monoclinic KTl3Sb2Se6 in C2/m | r²SCAN+rVV10 | unit-cell volume (24 atoms) 680.4 Å³
monoclinic SrCuYSe3 in P21/m | r²SCAN+D3(BJ) | unit cell volume (12 atoms) 299.1 Å³ | volume per atom 24.92 Å³
trigonal HfSnS2Se2 in P3m1 | PBE+D3(BJ) | cell volume V 141.0 Å³ | number of atoms in the cell 6
monoclinic AlIn3GaP5 in Pm | DFT-PBE | unit cell volume 482.1 Å³ | number of atoms in the cell 20 | volume per atom 24.10 Å³
LiVS3 in Cm | DFT (r2SCAN) | cell volume 225.3 Å³ | number of formula units Z 2 | volume per atom 22.53 Å³
orthorhombic LaPdCd4 in Cmcm | DFT-PBE | volume of the conventional unit cell (Z = 4) 578.6 Å³
MnFe3Co in I4mm | DFT (r2SCAN) (remark: doubtful) | unit-cell volume 120.3 Å³ | number of atoms in the cell 10
tetragonal Ga2SbBi in P-4m2 | DFT (LDA) | unit-cell volume 116.1 Å³ | number of formula units Z 1
tetragonal Ce2ZnNiN in P4/mmm | DFT (r2SCAN) | unit cell volume 91.61 Å³ | number of formula units Z 1
hexagonal VCuSe2 in P63mc | hybrid DFT (HSE06) | unit-cell volume (Z = 2) 137.6 Å³ | volume per atom 17.20 Å³
cubic ScMgAu2 in Fm-3m | DFT (r2SCAN) | cell volume V (16 atoms) 293.3 Å³ | volume per atom 18.33 Å³
tetragonal GeSi3 in P-4m2 | MACE-MPA-0 (machine-learned potential) | cell volume V 84.27 Å³ | number of formula units Z 1
α-PbO2-type ZnF2 | PBE+D3(BJ) | cell volume V 141.1 Å³ | number of atoms in the cell 12
orthorhombic CuTeSe in Pmn21 | r²SCAN+rVV10 | unit-cell volume 130.7 Å³ | number of atoms in the cell 6 | volume per atom 21.79 Å³
LiMgFeF6 in Cmmm | r²SCAN+U | volume of the unit cell 390.2 Å³ | number of atoms in the cell 36
LiPbTiF6 in Cc | r²SCAN+U | unit cell volume (36 atoms) 508.0 Å³